[r2SCAN meta-GGA] Na2O2Zn (space group P21/c, No. 14): vibrational frequency with the highest IR intensity = 272 1/cm, highest infrared intensity among the vibrational modes = 273 km/mol, total integrated IR intensity = 1858 km/mol, max. polar LO freq. = 595 1/cm
[DFT (PBEsol)] C4PaTh3 (space group I4/mmm, No. 139): rigidity modulus = 73 GPa, elastic modulus (E) = 188 GPa
[r2SCAN+rVV10] CH7F5N6O2S (space group P-1, No. 2): elastic constant C11 = 25.5 GPa, elastic constant C12 = 12.0 GPa, elastic constant C13 = 16.1 GPa, elastic constant C22 = 23.2 GPa, elastic constant C23 = 12.4 GPa, elastic constant C33 = 48.0 GPa
[r2SCAN meta-GGA] Ti2NbPd (space group P4/mmm): titanium 3d density of states at the Fermi energy per eV per titanium atom = 0.94, niobium 4d density of states at the Fermi energy per eV per niobium atom = 1.19, palladium 4d density of states at the Fermi energy per eV per palladium atom = 0.20
[r2SCAN+rVV10] Zn(0001)/TaN-terminated Ta2N(−12−11) (ε-Fe2N structure) interface: reversible work per unit area to separate the interface into two free surfaces = 2.56 J/m2, equilibrium contact angle = 0 deg, interface spacing = 2.16 Å
[r2SCAN meta-GGA] CuKO4P (space group Pbca, No. 61): electron effective mass m* = 8.60 m_0
[DFT (PBEsol)] KMg4P3 (space group P4/mmm, No. 123) (remark: without LO-TO splitting): maximum zone-center phonon frequency (no LO-TO splitting) = 358 1/cm
[r2SCAN meta-GGA] C2IrLa (space group Cc, No. 9): mean Bader charge on lanthanum atoms = 1.76 e, mean Bader charge on iridium atoms = -0.23 e, mean Bader charge on carbon atoms = -0.76 e
[r2SCAN+rVV10] C24H12Cl4FeO10S8 (space group C2/m, No. 12): nearest-neighbour Fe–O distance = 2.03 Å
[r2SCAN+rVV10] BrCs2I5Tc (space group I4mm, No. 107): magnetic moment = 0.0 μB per atom
[r2SCAN meta-GGA] KPaPtS3 (space group Cmcm, No. 63): effective mass of holes in the a direction = 0.59 m_0, hole mass parallel to the c-axis = 4.0 m_0, mh* along b = 47 m_0
[r2SCAN meta-GGA] Al2Cl2O5Sr3 (space group P212121, No. 19): energy above the ground-state hull = 0.0 meV per atom, E_coh per atom = 5.65 eV/atom, crystal density = 3.71 g/cm3
[r2SCAN meta-GGA] Hf3Zr3MnSb2 (space group P-62m): maximum sphere-projected spin moment = 2.77 μ_B
[HSE06 (on a learned potential's structures, which DFT didn't relax again where its forces were small, with any size correction from that potential's own relaxations, and in HSE06's lattice)] FeO6SbSn (space group P-31c, No. 163) (remark: here with no correction for the supercell's size): HSE06 migration energy for vacancy-mediated O diffusion along the most favorable pathway = 1.54 eV
[r2SCAN meta-GGA] In2NSr6 (space group Fm-3m, No. 225): magnetic moment = 0.3 μB per atom
[r2SCAN meta-GGA] La2Au4GaAl3 (space group P-4m2): real relative permittivity (n² − k²) at 633 nm = -4.6, Im(ε) at 633 nm = 16